Within r2SCAN, tetragonal La3AlO in P4/mmm, #123 is found to have a unit cell volume of 124.9 Å³, a number of atoms in the cell of 5 and a volume per atom of 24.98 Å³.